Computed values

spinel CuCr2Te4 by r²SCAN+rVV10 -> density 6.51 g/cm³, energy above competing phases -32 meV/atom, cohesive energy 3.48 eV/atom, states at Fermi level 0.33 per eV per atom; vs experimental value: density 6.67 g/cm³ (spinel)
Cs2CrCl4 in Cmce by PBE -> density 3.26 g/cm³, energy above competing phases 26 meV/atom, cohesive energy 3.24 eV/atom
ScHfSb in P4/nmm by r2SCAN -> density 8.37 g/cm³, cohesive energy 5.07 eV/atom, states at Fermi level 0.821 per eV per atom
Cs2AgSnCl5 in Ima2 by r2SCAN -> density 3.51 g/cm³, energy above competing phases 64 meV/atom, cohesive energy 3.10 eV/atom
Na2SrNiF6 in P21/c, no. 14 by r2SCAN -> density 3.75 g/cm³, energy above competing phases 79 meV/atom, cohesive energy 4.46 eV/atom
CsBi2ClF6 in P-3m1, no. 164 by r²SCAN+rVV10 -> density 6.57 g/cm³, energy above competing phases 48 meV/atom, cohesive energy 3.81 eV/atom
Na2Cd3SnAs4 in Cm, no. 8 by r²SCAN+rVV10 -> density 5.41 g/cm³, energy above competing phases 28 meV/atom, cohesive energy 2.54 eV/atom, states at Fermi level 0.07 per eV per atom
Sr2NiIrO6 in C2/m, no. 12 by r²SCAN+U -> density 7.12 g/cm³, energy above competing phases -39 meV/atom
Ba3MnRu2O9 in P-3m1, no. 164 by r²SCAN+U -> density 6.77 g/cm³, energy above competing phases -24 meV/atom
ZrSn6F16 in C2/c, no. 15 by r²SCAN+rVV10 -> density 4.97 g/cm³, cohesive energy 4.56 eV/atom
Rh6AsP2 in I4/mmm, no. 139 by r2SCAN -> density 9.66 g/cm³, energy above competing phases 9 meV/atom, cohesive energy 5.43 eV/atom, states at Fermi level 0.32 per eV per atom
AgAl5S8 in F-43m, no. 216 by r2SCAN -> density 3.20 g/cm³, energy above competing phases 27 meV/atom, cohesive energy 4.29 eV/atom; vs experimental value: Ag0.5Al2.5S4 (alloy, spinel, Fd-3m): density 3.26 g/cm³ (X-ray density)